paraelectric antimony sulfoiodide / r2SCANh (remark: of the electrons alone, at long wavelengths) / refractive index 2.79 / birefringence 0.993; vs measured: SbSI (phase not stated): refractive index = 2.7 (least principal value)
sillenite-type Bi₁₂GeO₂₀, structure relaxed at the r²SCAN level / r2SCAN with independent particles and r2SCAN's gap, at long wavelengths / refractive index 2.42 / birefringence 0.000; vs measured: refractive index = 2.6 (single crystal, at 633 nm)